DFT results

According to DFT-r2SCAN, anti-CdI2-type Ag2F has a total spin moment per formula unit of 0.00 μB. According to DFT-PBE, BiLiS2 (space group No. 227) has a total spin moment per formula unit of 0.00 μB. At the rev-vdW-DF2 level, BrClPd (space group No. 156) shows a total spin moment of 0.00 μB per formula unit. According to r2SCAN+U, TiTaVO6 (space group P42nm) has a net magnetic moment of 0.00 μB per formula unit.